Q: What does DFT (r2SCAN) give for the (01-2) surface of Ba4Sn11IrO16 (P1) (remark: may be polar)?
A: The surface energy per unit area is 0.41 J/m^2.

Task: estimate the r2SCAN+rVV10 result for the (211) ZnCd₃Se₄ surface (P4̄3m).
Answer: surface energy per unit area 0.65 J/m^2

Q: What does DFT (r2SCAN) give for the (101̄0) MgSc₂O surface (P6₃/mmc)?
A: The surface energy per unit area is 1.10 J/m^2.

Task: estimate the DFT (r2SCAN) result for the (118) AlTi₃GeSi₄ surface (I4₁/amd).
Answer: surface energy per unit area 1.74 J/m^2

Task: estimate the DFT (r2SCAN) result for the (001) AlSr₃Sb₃ surface (Cmce).
Answer: surface energy per unit area 0.37 J/m^2

Q: What does DFT (r2SCAN) give for the (001) Cu₃BiS₃ surface (P2₁2₁2₁) (Cu-terminated, with S beneath)?
A: The surface energy per unit area is 0.39 J/m^2.

Q: What does DFT (r2SCAN) give for the (0001) surface of Hf3ZrC2 (R-3m)?
A: The surface energy per unit area is 1.79 J/m^2.

Q: What does DFT (r2SCAN) give for the (104) surface of Y4Mg3Zn (P4/mmm)?
A: The surface energy per unit area is 1.01 J/m^2.

Task: estimate the DFT (PBEsol) result for the (113) CuSmSb₂ surface (P4/nmm).
Answer: surface energy per unit area 0.96 J/m^2

Q: What does DFT (r2SCAN) give for the (011̄2) Sc₂BiYS₆ surface (R3)?
A: The surface energy per unit area is 0.50 J/m^2.

Q: What does r2SCAN+rVV10 give for the (001) BiCaO₃ surface (P2₁/c) (remark: may be polar)?
A: The surface energy per unit area is 1.02 J/m^2.

Q: What does DFT (r2SCAN) give for the (101̄2) Cu₄LaSr surface (P6/mmm)?
A: The surface energy per unit area is 0.83 J/m^2.

Task: estimate the PET-OMat-S (machine-learned potential) result for the (110) Al₄Ni₃Rh surface (P4/mmm) (4.1-Å-thick slab).
Answer: surface energy per unit area 1.65 J/m^2

Task: estimate the r2SCAN+U result for the (0001) Cr₇AlO₁₂ surface (R3).
Answer: surface energy per unit area 1.75 J/m^2

Task: estimate the DFT (PBEsol) result for the (110) Cu₄RuY₅ surface (P4/mmm) (9.6-Å-thick slab).
Answer: surface energy per unit area 1.26 J/m^2

Q: What does DFT (r2SCAN) give for the (001) InZn₂AgS₄ surface (I4̄2m) (terminated by half a plane of Zn, with 2 S beneath)?
A: The surface energy per unit area is 0.63 J/m^2.

Task: estimate the r2SCAN+rVV10 result for the (0001) W₂TeSe₃ surface (P6̄m2).
Answer: surface energy per unit area 0.19 J/m^2

Q: What does mBEEF give for the (111) facet of cesium hexabromotungstate(IV) (Fm3̄m) (12.2-Å-thick slab) (remark: doubtful: it includes the strain energy of another functional's geometry)?
A: The surface energy per unit area is 0.09 J/m^2.

Task: estimate the optB88-vdW result for the (311) MoNb surface (Fd3̄m) (7.7-Å-thick slab) (remark: doubtful: it includes the strain energy of another functional's geometry).
Answer: surface energy per unit area 3.04 J/m^2

Q: What does DFT (r2SCAN) give for the (0001) trititanium aluminide surface (P6₃/mmc)?
A: The surface energy per unit area is 2.18 J/m^2.

Q: What does DFT (r2SCAN) give for the (201̄) Zr₆N₅ surface (C2/m)?
A: The surface energy per unit area is 1.63 J/m^2.

Task: estimate the DFT (r2SCAN) result for the (10-10) surface of V3CrGa2N2 (P3m1).
Answer: surface energy per unit area 1.56 J/m^2

Task: estimate the r2SCAN+rVV10 result for the (110) GaKTe₂ surface (I4̄2d).
Answer: surface energy per unit area 0.32 J/m^2

Q: What does DFT (r2SCAN) give for the (221) B2 nickel monoaluminide surface (Pm3̄m) (spin polarization neglected)?
A: The surface energy per unit area is 2.11 J/m^2.

Q: What does DFT (r2SCAN) give for the (130) surface of Rh3Te2 (Cmcm)?
A: The surface energy per unit area is 0.69 J/m^2.

Q: What does PET-MAD-S 1.6 (machine-learned potential) give for the (010) Si₂CGe surface (Cm) (8.3-Å-thick slab)?
A: The surface energy per unit area is 1.27 J/m^2.

Task: estimate the hybrid DFT (HSE06) result for the (100) surface of Ta4N5 (I4/m) (3.4 Å film) (remark: doubtful: it includes the strain energy of another functional's geometry).
Answer: surface energy per unit area 2.09 J/m^2

Task: estimate the HISS result for the (101̄0) GaHf₆P₂ surface (P6̄2m) (6.2-Å-thick slab) (remark: doubtful: it includes the strain energy of another functional's geometry).
Answer: surface energy per unit area 2.00 J/m^2

Task: estimate the DFT (r2SCAN) result for the (112) Be₅ZnLiBO₈ surface (P4̄2m).
Answer: surface energy per unit area 1.94 J/m^2

Q: What does DFT (r2SCAN) give for the (0001) RuMgLa₂O₆ surface (R3̄) (terminated by half a plane of Mg, with LaO₃ beneath)?
A: The surface energy per unit area is 1.45 J/m^2.

Task: estimate the DFT (r2SCAN) result for the (311) surface of VFeBi (F-43m).
Answer: surface energy per unit area 0.95 J/m^2

Q: What does DFT (r2SCAN) give for the (010) NbZr₃Hf surface (P1̄) (14.0-Å-thick slab)?
A: The surface energy per unit area is 1.70 J/m^2.